DFT results

C13H9CoNO5 in #74
functional: r²SCAN+rVV10
principal component of the electric field gradient at the nitrogen site: 5.35 ×10²¹ V/m²
N-site field-gradient asymmetry parameter: 0.42
N quadrupolar coupling constant CQ (absolute value): 2.64 MHz
highest NQR transition frequency for N: 2.26 MHz
principal component of the electric field gradient at the cobalt site: 10.1 ×10²¹ V/m²
Co-site field-gradient asymmetry parameter: 0.44

Li2AgCuS2 in #72
functional: r²SCAN shifted to the HSE06 gap
refractive index at 589 nm for light polarized along a: 2.37
refractive index nb at 589 nm: 2.39
refractive index at 589 nm for light polarized along c: 2.39